First-principles data

tetragonal V3Fe5Zn2 (P4/mmm); r2SCAN; cell volume V (80 atoms) 1019 Å³; volume per atom 12.74 Å³
Cu2CdGeS4 (I-42m); PBE; volume of the conventional unit cell 325.9 Å³; number of formula units Z 2; volume per atom 20.37 Å³